{"compound": "PdSr₂(100) surface", "space_group": "Pnma, No. 62", "system": "Sr termination above Sr and Pd", "method": "r²SCAN", "vacuum work function [eV]": 2.59}
{"compound": "Ga₄Co₄La₃", "space_group": "I4̄3m, No. 217", "method": "r²SCAN", "La-site Vzz [×10²¹ V/m²]": -21.5, "η of the EFG at La": 0.07, "absolute value of eQV_zz/h at the lanthanum nucleus [MHz]": 107, "maximum lanthanum nuclear quadrupole resonance (NQR) frequency [MHz]": 23.0, "Co-site Vzz [×10²¹ V/m²]": -2.12, "η of the EFG at Co": 0.46}
{"compound": "Ga₈Rh₃Sr₃", "space_group": "Immm, No. 71", "method": "r²SCAN", "absorptive part of the interband relative permittivity at 3 eV": 13, "absorptive part of the interband relative permittivity at 5 eV": 7.2}
{"compound": "CoMgSi₂O₆ orthopyroxene", "method": "r²SCAN+U shifted to the HSE06 gap", "refractive index na at 589 nm": 1.71, "refractive index for 589 nm light polarised parallel to the b-axis": 1.71, "c-axis refractive index at 589 nm": 1.70}
{"compound": "CdCuRbO₂", "space_group": "P2/c, No. 13", "method": "r²SCAN", "dNN(Cu–O) [Å]": 1.82, "dNN(Cd–O) [Å]": 2.27, "dNN(Rb–O) [Å]": 2.94}
{"compound": "hexagonal tantalum disilicide", "method": "r²SCAN", "thermal expansion coefficient along the a axis at room temperature [10⁻⁶/K]": 7.2, "αb (300 K) [10⁻⁶/K]": 7.2, "lattice thermal expansion coefficient (1/c)(dc/dT) at room temperature [10⁻⁶/K]": 7.1, "experiment": "linear thermal expansion coefficient 8.9 10⁻⁶/K (hexagonal, in the basal plane, 293 to 1273 K), linear thermal expansion coefficient 8.8 10⁻⁶/K (along c, mean up to 950 C, X-ray lattice parameters)"}
{"compound": "Mo₄W₃V₂", "space_group": "P3̄m1, No. 164", "method": "r²SCAN", "remark": "metallic, and in good metals electrons carry most of the heat", "B/G ratio": 2.25, "longitudinal sound velocity [km/s]": 5.87, "sound velocity vT (shear mode) [km/s]": 3.10, "mean sound speed [km/s]": 3.47, "θD [K]": 417, "κph,min [W/m-K]": 1.1}
{"compound": "Ga₂NiLa₃", "space_group": "Pnma, No. 62", "method": "r²SCAN", "average volume of lanthanum atoms by Bader partitioning [Å³]": 26.6, "average volume of nickel atoms by Bader partitioning [Å³]": 19.6, "average volume of gallium atoms by Bader partitioning [Å³]": 30.0}
{"compound": "C9H7BrCuN3O2", "space_group": "P-1", "system": "(103) surface, ending in 2 H over CuH, from the bulk band edges", "method": "HSE", "surface EA [eV]": 2.98}
{"compound": "In4Al3As4Sb3", "space_group": "Imm2", "system": "neutral Sb-on-As antisite (site 1 of 4), 28-atom cell, from the pure elements", "method": "PBEsol+D3", "remark": "doubtful: it includes the strain energy of another functional's geometry", "formation enthalpy [eV]": 0.39}
{"compound": "Sc₈SiAs₃Te₄", "space_group": "R3̄m, No. 166", "method": "r²SCAN", "atomic volume [Å³/atom]": 23.0}
{"compound": "Al₂CaBa₂As₄", "space_group": "C2/m, No. 12", "system": "point defect V_As, 4i, frac. coords. 0.47 0 0.25, growth conditions minimizing the defect's E_form", "method": "r²SCAN+rVV10 with HSE06 band edges", "remark": "further charges may be stable", "formation energy at the VBM for charge state +1 [eV]": 0.15, "formation energy at the VBM for charge state 0 [eV]": 0.97}
{"compound": "MnCu4In", "space_group": "F-43m", "system": "+3% uniaxial strain along [110], other dimensions held", "method": "r²SCAN", "lowest Γ-point phonon frequency excluding acoustic modes (imaginary reported as negative) [cm⁻¹]": 82.90}
{"compound": "GaZnCoAg", "space_group": "F4̄3m, No. 216", "method": "GGA-PBEsol", "bulk elastic modulus [GPa]": 144}
{"compound": "BaPdIn6", "space_group": "P4/mmm", "method": "r²SCAN", "net magnetic moment μ [Bohr magnetons per atom]": 0.00}
{"compound": "Sn₃NiBa", "space_group": "I4mm, No. 107", "method": "r²SCAN", "ħω_p [eV]": 4.02, "root-mean-square Fermi velocity [×10⁵ m/s]": 6.44, "λ × ρ0 [×10⁻¹⁶ Ω m²]": 20.9, "min. plasma freq. [eV]": 3.55, "largest principal plasma frequency [eV]": 4.24, "product of bulk resistivity and mean free path (ρ0λ) along the optimal axis [×10⁻¹⁶ Ω m²]": 19.4}
{"compound": "Ta₂TiHfSi₈", "space_group": "P2, No. 3", "system": "+4.5% shear deformation between [001] and [010]", "method": "r²SCAN", "average nearest-neighbor distance [Å]": 2.541, "shortest Ta–neighbor distance in the first coordination shell [Å]": 2.598, "d_max from Ta to its first coordination shell [Å]": 3.346}
{"compound": "Cd₂HgAg₂", "space_group": "I4/mmm, No. 139", "method": "G0W0 from r²SCAN", "τe at 2 eV (G₀W₀) [fs]": 18.7, "G0W0 electron inelastic scattering length at 2 eV [nm]": 26.0, "G0W0 electron inelastic scattering length at 5 eV [nm]": 5.2, "hot-hole lifetime at 2 eV (G0W0) [fs]": 14.5, "hole IMFP at 2 eV (G0W0) [nm]": 17.6}
{"compound": "ZrInCuSe₃", "space_group": "Cmcm, No. 63", "method": "r²SCAN", "dNN(Cu–Se) [Å]": 2.40, "dNN(Zr–Se) [Å]": 2.72, "dNN(In–Se) [Å]": 3.23}
{"compound": "CaBaN₄", "space_group": "C2, No. 5", "system": "(001) in-plane biaxial strain of -3%", "method": "WC", "lowest Γ-point phonon frequency excluding acoustic modes (imaginary reported as negative) [cm⁻¹]": 124.7}
{"compound": "PtMg₂Ge", "space_group": "P6₃/mmc, No. 194", "method": "r²SCAN", "formation energy per atom [eV per atom]": -0.61}
{"compound": "NbOsSb", "space_group": "F-43m", "method": "r²SCAN", "E_hull [meV/atom]": 0.0, "cohesive energy per atom [eV per atom]": 6.09, "ρ [g cm⁻³]": 11.28, "spin-orbit-corrected formation energy per atom [eV per atom]": -0.377}
{"compound": "InTeI", "space_group": "P2₁/c, No. 14", "method": "r²SCAN shifted to the HSE06 gap+SOC", "refractive index at 589 nm nearly parallel to a*": 2.74, "principal index of refraction at λ = 589 nm with vibration direction 7° from c": 2.89, "refractive index for 589 nm light polarised parallel to the b-axis": 3.05}
{"compound": "Zn₃CrZr₄(110) surface", "space_group": "P4/mmm, No. 123", "system": "4.6 Å thick film", "method": "HSE", "vacuum work function [eV]": 4.01}
{"compound": "vanadium trifluoride", "space_group": "I4₁/a, No. 88", "method": "r²SCAN+SOC", "V orbital magnetic moment (spin quantization axis along c) [Bohr magnetons]": -0.031, "vanadium orbital moment m_orb for S ∥ a [Bohr magnetons]": -0.033}
{"compound": "InAlO₃", "space_group": "R3̄c, No. 167", "system": "disordered solid solution", "method": "HSE", "theoretical Eg (with SOC) [eV]": 4.12}
{"compound": "Sn₂AgBaSe₆", "space_group": "C2/c, No. 15", "method": "r²SCAN+rVV10", "Ag-site Vzz [×10²¹ V/m²]": -2.76, "η of the EFG at Ag": 0.01, "Ba-site Vzz [×10²¹ V/m²]": -5.42, "η of the EFG at Ba": 0.82, "absolute value of eQV_zz/h at the barium nucleus [MHz]": 30.9, "maximum barium nuclear quadrupole resonance (NQR) frequency [MHz]": 17.1}
{"compound": "AgPd₄Mo", "space_group": "Pmmm, No. 47", "method": "r²SCAN", "Pd–Pd nearest-neighbor distance [Å]": 2.66, "dNN(Mo–Pd) [Å]": 2.67, "Ag–Ag nearest-neighbor distance [Å]": 2.77}
{"compound": "BaSr2S3", "space_group": "P-3m1", "system": "holes", "method": "HSE06+SOC", "maximum S²σ/τ at room temperature for abs(S) ≥ 100 μV/K [×10¹⁰ W/(m K² s)]": 10}
{"compound": "C₁₃H₁₉N₅O₃", "space_group": "P1̄, No. 2", "method": "r²SCAN+SOC", "r2SCAN band gap with spin-orbit coupling [eV]": 3.75}
{"compound": "PuNiK₂O₆", "space_group": "I4/mmm, No. 139", "method": "r²SCAN+U", "absolute value of eQV_zz/h at the nickel nucleus [MHz]": 15.2, "maximum nickel nuclear quadrupole resonance (NQR) frequency [MHz]": 7.62}
{"compound": "Zr₂AcF₁₁", "space_group": "Ibam, No. 72", "method": "r²SCAN", "Ac-site Vzz [×10²¹ V/m²]": 11.8, "η of the EFG at Ac": 0.70, "Zr-site Vzz [×10²¹ V/m²]": -6.41, "η of the EFG at Zr": 0.72, "absolute value of eQV_zz/h at the zirconium nucleus [MHz]": 27.3, "maximum zirconium nuclear quadrupole resonance (NQR) frequency [MHz]": 7.55}